{"formula": "YCo", "sg": "Pnma", "xc": "DFT (r2SCAN)", "ħω_p [eV]": 1.74, "Fermi velocity vF (rms) [×10⁵ m/s]": 2.06, "figure of merit ρ0λ [×10⁻¹⁶ Ω m²]": 36.9, "ωp,min [eV]": 1.38, "ħω_p (max) [eV]": 2.10, "product of bulk resistivity and mean free path (ρ0λ) along the optimal axis [×10⁻¹⁶ Ω m²]": 27.8}
{"formula": "Cu2Au2Zn3", "sg": "R-3m", "xc": "DFT (r2SCAN)", "ħω_p [eV]": 8.76, "Fermi velocity vF (rms) [×10⁵ m/s]": 13.1, "figure of merit ρ0λ [×10⁻¹⁶ Ω m²]": 8.45, "ωp,min [eV]": 8.47, "ħω_p (max) [eV]": 8.91, "product of bulk resistivity and mean free path (ρ0λ) along the optimal axis [×10⁻¹⁶ Ω m²]": 8.09}
{"formula": "TaNb2Ir", "sg": "Ama2, #40", "xc": "DFT (r2SCAN)", "ħω_p [eV]": 3.97, "Fermi velocity vF (rms) [×10⁵ m/s]": 4.89, "figure of merit ρ0λ [×10⁻¹⁶ Ω m²]": 16.0, "ωp,min [eV]": 3.95, "ħω_p (max) [eV]": 4.00, "product of bulk resistivity and mean free path (ρ0λ) along the optimal axis [×10⁻¹⁶ Ω m²]": 15.9}
{"formula": "Zr2Pd3Si4", "sg": "Cmce", "xc": "DFT (r2SCAN)", "ħω_p [eV]": 3.04, "Fermi velocity vF (rms) [×10⁵ m/s]": 3.85, "figure of merit ρ0λ [×10⁻¹⁶ Ω m²]": 22.4, "ωp,min [eV]": 2.36, "ħω_p (max) [eV]": 3.48, "product of bulk resistivity and mean free path (ρ0λ) along the optimal axis [×10⁻¹⁶ Ω m²]": 16.6}
{"formula": "SrLa3Zn4", "sg": "P4/mmm, #123", "xc": "DFT (r2SCAN)", "ħω_p [eV]": 3.46, "Fermi velocity vF (rms) [×10⁵ m/s]": 4.21, "figure of merit ρ0λ [×10⁻¹⁶ Ω m²]": 18.8, "ωp,min [eV]": 3.29, "ħω_p (max) [eV]": 3.55, "product of bulk resistivity and mean free path (ρ0λ) along the optimal axis [×10⁻¹⁶ Ω m²]": 18.3}
{"formula": "Hf4GaC2S", "sg": "P-6m2, #187", "xc": "DFT (r2SCAN)", "ħω_p [eV]": 3.38, "Fermi velocity vF (rms) [×10⁵ m/s]": 6.01, "figure of merit ρ0λ [×10⁻¹⁶ Ω m²]": 26.2, "ωp,min [eV]": 2.17, "ħω_p (max) [eV]": 3.85, "product of bulk resistivity and mean free path (ρ0λ) along the optimal axis [×10⁻¹⁶ Ω m²]": 20.6}
{"formula": "Sr5Rh2Sb", "sg": "I4/mcm, #140", "xc": "DFT (r2SCAN)", "ħω_p [eV]": 1.67, "Fermi velocity vF (rms) [×10⁵ m/s]": 2.72, "figure of merit ρ0λ [×10⁻¹⁶ Ω m²]": 55.2, "ωp,min [eV]": 1.61, "ħω_p (max) [eV]": 1.77, "product of bulk resistivity and mean free path (ρ0λ) along the optimal axis [×10⁻¹⁶ Ω m²]": 50.8}
{"formula": "Zr3PdPt2In3", "sg": "P-62m, #189", "xc": "DFT (r2SCAN)", "ħω_p [eV]": 2.74, "Fermi velocity vF (rms) [×10⁵ m/s]": 4.53, "figure of merit ρ0λ [×10⁻¹⁶ Ω m²]": 30.0, "ωp,min [eV]": 0.87, "ħω_p (max) [eV]": 4.59, "product of bulk resistivity and mean free path (ρ0λ) along the optimal axis [×10⁻¹⁶ Ω m²]": 10.8}
{"formula": "ordered Ba0.5Ca0.5Pt2", "sg": "F-43m, #216", "xc": "DFT (r2SCAN)", "ħω_p [eV]": 4.16, "Fermi velocity vF (rms) [×10⁵ m/s]": 4.12, "figure of merit ρ0λ [×10⁻¹⁶ Ω m²]": 13.3}
{"formula": "Mg2Au8In", "sg": "Immm, #71", "xc": "DFT (r2SCAN)", "ħω_p [eV]": 6.07, "Fermi velocity vF (rms) [×10⁵ m/s]": 10.0, "figure of merit ρ0λ [×10⁻¹⁶ Ω m²]": 14.0, "ωp,min [eV]": 4.80, "ħω_p (max) [eV]": 6.79, "product of bulk resistivity and mean free path (ρ0λ) along the optimal axis [×10⁻¹⁶ Ω m²]": 11.2}
{"formula": "ScPd3Ga", "sg": "Cmcm, #63", "xc": "DFT (r2SCAN)", "ħω_p [eV]": 4.83, "Fermi velocity vF (rms) [×10⁵ m/s]": 5.72, "figure of merit ρ0λ [×10⁻¹⁶ Ω m²]": 12.8, "ωp,min [eV]": 3.68, "ħω_p (max) [eV]": 5.49, "product of bulk resistivity and mean free path (ρ0λ) along the optimal axis [×10⁻¹⁶ Ω m²]": 10.4}
{"formula": "Ca2Ag2Sn", "sg": "P4/mbm, #127", "xc": "DFT (r2SCAN)", "ħω_p [eV]": 4.30, "Fermi velocity vF (rms) [×10⁵ m/s]": 6.65, "figure of merit ρ0λ [×10⁻¹⁶ Ω m²]": 19.5, "ωp,min [eV]": 3.01, "ħω_p (max) [eV]": 6.10, "product of bulk resistivity and mean free path (ρ0λ) along the optimal axis [×10⁻¹⁶ Ω m²]": 11.0}